Calculated properties

the BiITe/WSi$_2$N$_4$ vdW heterojunction was studied in r2SCAN+rVV10, where its binding energy E$_b$ equals 14.66 meV Å⁻², its interlayer distance d equals 3.542 Å and its interface dipole equals 0.127 eV.

Within HSE06 with spin-orbit coupling, V$_2$ZnBa$_2$O$_8$ (space group P2$_1$/c) (structure relaxed at the r²SCAN level) is found to have a calculated band gap of 5.15 eV.

GaZr$_4$C$_2$ (space group Cmcm) was studied in r2SCAN, where its ħω_p,a equals 4.4 eV, its Drude plasma frequency along b equals 3.0 eV and its ω$_p$ (E ∥ c) equals 2.5 eV.

Li2BrClF8 (space group P-4) was studied in r2SCAN+D3(BJ)-ATM (remark: doubtful: it relaxed to a cell whose proportions differ from the given one's by over 8%), where its static k value equals 5.8.

Within HSE06+BSE, rhombohedral BiBa$_2$SbO$_6$ is found to have a BSE refractive index at 589 nm of 2.412.

Eu(H$_2$PO$_4$)$_2$·H$_2$O (space group P-1) was studied in r2SCAN+rVV10, where its 300 K effective density of valence-band states N$_V$ equals 7.1e+21 cm⁻³ and its valence-band separation E$_{v1}$ − E$_{v2}$ within the VBM spin channel equals 0.00 eV.

WNa$_3$KO$_5$ (space group C2/m) was studied in r2SCAN, where its mass-specific isochoric heat capacity at 298 K equals 0.540 J/g·K.

AuSbTe (space group C2/c) (temp. 600 K) was studied in r2SCAN+rVV10, where its a-axis lattice thermal conductivity of a single 100 nm grain equals 1.0 W/m-K, its b-axis lattice thermal conductivity of a single 100 nm grain equals 0.51 W/m-K and its lattice thermal conductivity along the c axis within a single 100 nm grain equals 1.0 W/m-K.

Within r2SCAN, an α-germanium nitride(11-20) slab (remark: may be polar) is found to have a specific surface energy of 2.07 J/m².

Within r2SCAN0, chalcopyrite copper gallium sulfide is found to have a calculated band gap of 3.23 eV. Experimentally, it has a band gap of 2.33 eV.

Within r2SCAN, a tin–vacancy defect pair (SnGa–VIn) in IGZO (space group P2/m) (ordered alloy phase) (remark: Sn_Ga–v_In(-2) can rearrange into a lower defect; Sn_Ga–v_In can rearrange into a lower defect) is found to have an association energy for Sn$_{Ga}^{•}$ + V$_{In}$′′′ -> (Sn$_{Ga}$–V$_{In}$)′′ (> 0 is attractive) of 0.95 eV.

HP3-silicon disulfide (uniaxial strain ∥ [001]: -1.5%) was studied in LDA, where its calculated minimum direct band gap equals 3.154 eV.

Within r2SCAN, a platinum-vacancy complex (PtSi–VSi) in c-silicon is found to have an association energy for Pt$_{Si}$′ + V$_{Si}$′ -> (Pt$_{Si}$–V$_{Si}$)′′ (> 0 is attractive) of 3.75 eV.

The 193Ir Mössbauer spectrum of Ba4ScIr3O12 (space group R-3m) was studied in r2SCAN, where its site-averaged isomer shift δ$_{IS}$ (rel. to Ir metal) equals -0.59 mm/s.

CaAl2Ge2 (space group P-3m1) (on the lattice of YAl2Ge2) was studied in SevenNet-0 (machine-learned potential), where its lowest zone-center optical phonon frequency (negative if imaginary) equals 60.33 cm⁻¹.

PdSr$_2$RaO$_5$ (space group Immm) was studied in PET-MAD-S 1.6 (machine-learned potential), where its bulk modulus K equals 97 GPa.